First-principles data

Compound & Space group & Method & Result \\
\hline
Sr2TbRuO6 & P21/c & r²SCAN & vibrational free energy (50 K) 56 meV/atom; vibrational free energy (100 K) 54 meV/atom; vibrational free energy (200 K) 42 meV/atom; vibrational free energy (298 K) 22 meV/atom; vibrational free energy (600 K) -78 meV/atom; vibrational free energy (1000 K) -267 meV/atom \\
C7H7N13O7 & No. 2 & r2SCAN+rVV10 shifted to the HSE06 gap & refractive index at 589 nm (at 13° from a) 1.56; refractive index at 589 nm (at 47° from b) 1.93; refractive index at 589 nm (at 43° from b) 2.28 \\
Cs3S4Se & No. 2 & r2SCAN+rVV10 & shear modulus 4 GPa; Young's modulus 11 GPa \\
C4H6N2O7SSr & No. 2 & r2SCAN+rVV10 & nearest neighbours (O–H) 0.97 Å; nearest neighbours (C–O) 1.25 Å; nearest neighbours (C–N) 1.33 Å; nearest neighbours (N–S) 1.61 Å; nearest neighbours (Sr–O) 2.50 Å \\